{"compound": "orthorhombic Zr7As2P2", "space_group": "Imm2", "method": "r2SCAN", "interband part of Im ε(ω) at a photon energy of 3 eV": 14, "interband part of Im ε(ω) at a photon energy of 5 eV": 9.0}
{"compound": "Li2Cr(AsO4)(CO3)", "space_group": "P21/m", "method": "HSE06", "max. abs. magnetic moment per Cr atom (within atomic spheres) [μ_B]": 2.44}
{"compound": "monoclinic CaLa3Co2O8", "space_group": "Cm", "method": "HSE06", "max. abs. magnetic moment per Co atom (within atomic spheres) [μ_B]": 2.48}
{"compound": "cubic KCl(110) grown on chalcopyrite AgAlTe2(110), fit 2", "method": "r2SCAN+rVV10 with HSE06 band edges", "VBO (KCl − AgAlTe2) [eV]": -3.61, "CBO (KCl − AgAlTe2) [eV]": 1.02}